AgCNS (space group Pnnm), (001) biaxial strain, ε = +1.5% by r2SCAN -> lowest q = 0 optical phonon frequency ν_opt (minus sign if imaginary) 13.94 cm-1
Ba2ZrTiN4 (space group P4mm), +1.2% biaxial strain in the (001) plane by MACE-MPA-0 (machine-learned potential) -> lowest q = 0 optical phonon frequency ν_opt (minus sign if imaginary) 73.05 cm-1
Sc2CF2 MXene, with the lattice vectors of In2CF2 by PBEsol -> lowest q = 0 optical phonon frequency ν_opt (minus sign if imaginary) 144.8 cm-1
NbReMo2Se8 (space group Pmm2) by rVV10 -> lowest q = 0 optical phonon frequency ν_opt (minus sign if imaginary) 24.56 cm-1